monoclinic InSbSe [Cm] by r2SCAN+rVV10 => electron effective mass m* 0.28 m_e
L12 TaIr3 [Pm-3m] by r2SCAN (remark: without LO-TO splitting) => highest phonon wavenumber at q = 0 (without LO–TO splitting) 178 cm⁻¹
monoclinic PtGeAs [P21/c] by r2SCAN => C11 245 GPa, C12 71.0 GPa, C13 80.5 GPa, C22 322 GPa, C23 69.5 GPa, C33 251 GPa
rhombohedral Y8Te4SeS3 [R-3m] by r2SCAN+rVV10 => real part of the dielectric constant at a wavelength of 633 nm 0.20, ε″(633 nm) 14
SrLa3Ir [Imma] by r2SCAN => ε_2 at 0.5 eV excluding the intraband (Drude) term 63, ε_2 at 0.75 eV excluding the intraband (Drude) term 41, ε_2 at 1 eV excluding the intraband (Drude) term 36, ε_2 at 1.25 eV excluding the intraband (Drude) term 28, ε_2 at 1.5 eV excluding the intraband (Drude) term 17, ε_2 at 2 eV excluding the intraband (Drude) term 16
monoclinic HfZr2SSe5 [Cm] by PET-OMAD-S+D3(BJ) (machine-learned potential) => enthalpy of formation -1.38 eV/atom
tetragonal AgCd2AlS4 [I-42m] by r2SCAN => gravimetric heat capacity (T = 300 K) 0.371 J/g·K
double perovskite Ca2GaNbO6 by r2SCAN => energy above the ground-state hull 2 meV atom⁻¹, cohesive energy of the solid 6.02 eV/atom, D_calc 4.91 g/cc
rock-salt BaSe(110) surface, a half-occupied layer of BaSe termination above BaSe, from the bulk band edges by HSE06 => E_vac − E_VBM 4.92 eV; vs observed: BaSe (cubic, Fm-3m): surface ionisation energy 4.7 eV (298 K, photoelectric threshold)
hcp Ar, under 2 GPa pressure by HISS => calculated bandgap energy 11.53 eV; vs observed: Ar (solid) at ambient pressure: band gap 14.2 eV (ionization to conduction band bottom)
hexagonal KPbP [P63mc] by r2SCAN + spin-orbit coupling => magnitude of the valence-band spin splitting 49 meV, conduction-band spin splitting 140 meV, spin-splitting coefficient α_CB 2.0 eV Å
rhombohedral In4SnS8 [R3m] by r2SCAN (remark: signs depend on the cell's orientation) => r33 (ionic) 0.69 pm/V, r22 (ionic) 0.14 pm/V, r13 (ionic) -0.47 pm/V, r51 (ionic) -0.05 pm/V